DFT results

According to r2SCAN meta-GGA, MnFe2Ge2(100) [Pmma, no. 51] (terminated by a half-occupied layer of MnFe, with FeGe2 beneath) has an electron work function of 3.87 eV.
According to r2SCAN meta-GGA, LiB13C2(011) [Imma, no. 74] (Li-terminated, with 2 B beneath) has an electron work function of 4.11 eV.
According to r2SCAN meta-GGA, Y3In5(110) [Cmcm, no. 63] (In-terminated, with In and 2 Y beneath) has an electron work function of 3.84 eV.
At the r2SCAN meta-GGA level, Nb2VC2(20-1) [C2/m, no. 12] shows an electron work function of 3.90 eV.
According to r2SCAN meta-GGA, BaTi2As2O(001) [P4/mmm, no. 123] has an electron work function of 1.15 eV.
According to r2SCAN meta-GGA, Co4Pt5(110) [I4/mmm, no. 139] (Co-terminated, with 2 Pt beneath) has an electron work function of 5.01 eV.
At the r2SCAN meta-GGA level, the (314) surface of Mn3Co4Al [I4/mmm] shows an electron work function of 4.26 eV.
According to r²SCAN+rVV10, Ba6BiSe4(001) [Cmcm, no. 63] (BaBi-terminated, with Ba beneath) has an electron work function of 2.35 eV.
At the r2SCAN meta-GGA level, Sc4SiS2(001) [Cmcm, no. 63] (ScSi-terminated, with Sc beneath) shows an electron work function of 3.16 eV.
At the r²SCAN+rVV10 level, HgBiAs(100) [C2/m, no. 12] shows an electron work function of 4.09 eV.
At the r2SCAN meta-GGA level, ScNi5(30-31) [P6/mmm, no. 191] shows an electron work function of 4.18 eV.
According to r2SCAN meta-GGA, the (100) surface of Mg4RhPd [P4/mmm] (ending in Mg2Pd over Mg2Rh) has an electron work function of 3.55 eV.
At the HSE06 hybrid DFT level, the neutral V_Te defect (6-fold site) in a sheet of ScTe3 (32-atom supercell) (remark: doubtful) shows an electron work function of 4.92 eV.
According to r2SCAN meta-GGA, SrPd2Cu3(10-10) [P6/mmm, no. 191] (terminated by a half-occupied layer of SrCu, with Pd beneath) has an electron work function of 2.62 eV.
According to r2SCAN meta-GGA, Y4AuAl12(100) [Im-3m, no. 229] (AuAl8-terminated, with Al beneath) has an electron work function of 4.27 eV.
Experimentally, CrSi2 (C40, P6222) has a work function of 3.9 eV. At the r2SCAN meta-GGA level, a (001)-oriented surface of chromium disilicide (CrSi2) [Fddd, no. 70] (without spin polarization) shows an electron work function of 4.14 eV.